Calculated properties

When η-carbide W<sub>6</sub>Co<sub>6</sub>C is calculated with DFT (r2SCAN), the distance to the convex hull is 40 meV/atom, the cohesive energy per atom is 6.43 eV atom⁻¹, the electronic density of states at the Fermi level N(E<sub>F</sub>) is 0.73 per eV per atom, the bare electronic specific heat coefficient γ is 22.5 mJ/(mol K²), the ρ is 15.12 g/cc and the formation energy per atom including spin-orbit coupling is 0.023 eV atom⁻¹.

We ran DFT (r2SCAN) on CaZnZr<sub>2</sub>N<sub>4</sub> (space group Cmcm, No. 63) and found that its C<sub>V</sub>,m at 50 K is 24.8 J/(mol K), its C<sub>V</sub>,m at 100 K is 68.0 J/(mol K), its C<sub>V</sub>,m at 200 K is 128.0 J/(mol K), its C<sub>V</sub>,m at 298 K is 157.6 J/(mol K), its C<sub>V</sub>,m at 600 K is 186.4 J/(mol K) and its C<sub>V</sub>,m at 1000 K is 194.4 J/(mol K).

When Y<sub>3</sub>ZnTe (space group C2/m, No. 12) is calculated with r²SCAN+rVV10, the distance to the convex hull is 51 meV/atom, the cohesive energy per atom is 4.20 eV atom⁻¹, the electronic density of states at the Fermi level N(E<sub>F</sub>) is 0.54 per eV per atom, the bare electronic specific heat coefficient γ is 6.35 mJ/(mol K²), the ρ is 5.66 g/cc and the formation energy per atom including spin-orbit coupling is -0.755 eV atom⁻¹.

When ZrAlFe<sub>3</sub>Co (space group R3m, No. 160) is calculated with PBEsol+DMFT (remark: not the ground state), the electronic heat capacity coefficient is 45.984 mJ/(mol K²).

When Sc<sub>6</sub>Cu<sub>5</sub>Zn (space group Cmmm, No. 65) is calculated with DFT (r2SCAN), the distance to the convex hull is 3 meV/atom, the cohesive energy per atom is 4.05 eV atom⁻¹, the electronic density of states at the Fermi level N(E<sub>F</sub>) is 0.61 per eV per atom, the bare electronic specific heat coefficient γ is 17.2 mJ/(mol K²) and the ρ is 5.25 g/cc.

We ran PBEsol+DMFT on CoNi<sub>7</sub>Si<sub>2</sub> (space group I4/mmm, No. 139) (remark: not the ground state) and found that its electronic heat capacity coefficient is 97.99 mJ/(mol K²).

When Au<sub>3</sub>Sn<sub>2</sub>Sb<sub>2</sub> (space group C2/m, No. 12) is calculated with r²SCAN+rVV10, the distance to the convex hull is 59 meV/atom, the cohesive energy per atom is 3.47 eV atom⁻¹, the electronic density of states at the Fermi level N(E<sub>F</sub>) is 0.38 per eV per atom, the bare electronic specific heat coefficient γ is 6.23 mJ/(mol K²), the ρ is 10.38 g/cc and the formation energy per atom including spin-orbit coupling is -0.047 eV atom⁻¹.

When ordered AgGaTe<sub>1.5</sub>S<sub>0.5</sub> (space group C2, No. 5) is calculated with r²SCAN+rVV10, the C<sub>V</sub>,m at 50 K is 44.4 J/(mol K), the C<sub>V</sub>,m at 100 K is 72.0 J/(mol K), the C<sub>V</sub>,m at 200 K is 90.4 J/(mol K), the C<sub>V</sub>,m at 298 K is 95.2 J/(mol K), the C<sub>V</sub>,m at 600 K is 98.4 J/(mol K) and the C<sub>V</sub>,m at 1000 K is 99.2 J/(mol K).

We ran r²SCAN+rVV10 on In2TeCl (space group Pmmn) and found that its distance to the convex hull is 99 meV/atom, its cohesive energy per atom is 2.90 eV atom⁻¹, its electronic density of states at the Fermi level N(E<sub>F</sub>) is 0.23 per eV per atom, its bare electronic specific heat coefficient γ is 2.16 mJ/(mol K²), its ρ is 5.42 g/cc and its formation energy per atom including spin-orbit coupling is -0.619 eV atom⁻¹.

We ran r²SCAN+U on sidorenkite (Na<sub>3</sub>Mn(CO<sub>3</sub>)(PO<sub>4</sub>)) and found that its C<sub>V</sub>,m at 50 K is 44 J/(mol K), its C<sub>V</sub>,m at 100 K is 117 J/(mol K), its C<sub>V</sub>,m at 200 K is 190 J/(mol K), its C<sub>V</sub>,m at 298 K is 228 J/(mol K), its C<sub>V</sub>,m at 600 K is 283 J/(mol K) and its C<sub>V</sub>,m at 1000 K is 307 J/(mol K).

We ran r²SCAN, harmonic on BiSc<sub>6</sub>S<sub>4</sub> (space group Cmcm, No. 63) and found that its r2SCAN ratio of the top to the bottom of the first phonon gap (1 if gapless) is 1.17, its r2SCAN ZPE is 39.4 meV/atom and its r²SCAN-calculated S<sub>vib</sub> at 298 K is 316 J/(mol K).

When ScTa<sub>4</sub>Ru<sub>5</sub> (space group P4/mmm, No. 123) is calculated with DFT (r2SCAN), the distance to the convex hull is 58 meV/atom, the cohesive energy per atom is 7.20 eV atom⁻¹, the electronic density of states at the Fermi level N(E<sub>F</sub>) is 0.74 per eV per atom, the bare electronic specific heat coefficient γ is 17.4 mJ/(mol K²), the ρ is 13.34 g/cc and the formation energy per atom including spin-orbit coupling is -0.479 eV atom⁻¹.

We ran DFT (r2SCAN) on Nb<sub>2</sub>CoGa<sub>3</sub> (space group P6<sub>3</sub>/mmc, No. 194) and found that its distance to the convex hull is 0.0 meV/atom, its cohesive energy per atom is 4.74 eV atom⁻¹, its electronic density of states at the Fermi level N(E<sub>F</sub>) is 0.44 per eV per atom, its bare electronic specific heat coefficient γ is 6.24 mJ/(mol K²) and its ρ is 8.63 g/cc.

We ran DFT (r2SCAN) on Zn3BeSe4 (space group P-43m) and found that its C<sub>V</sub>,m at 50 K is 56.0 J/(mol K), its C<sub>V</sub>,m at 100 K is 117.6 J/(mol K), its C<sub>V</sub>,m at 200 K is 166.4 J/(mol K), its C<sub>V</sub>,m at 298 K is 182.4 J/(mol K), its C<sub>V</sub>,m at 600 K is 195.2 J/(mol K) and its C<sub>V</sub>,m at 1000 K is 197.6 J/(mol K).

When Y2Ta3NbGe4 (space group C222) is calculated with PBEsol+DMFT, the electronic heat capacity coefficient is 8.61 mJ/(mol K²).

We ran PBEsol+DMFT on V2FeCo3 (space group C2) (+1.5% biaxial strain in the (001) plane) and found that its electronic heat capacity coefficient is 52.818 mJ/(mol K²).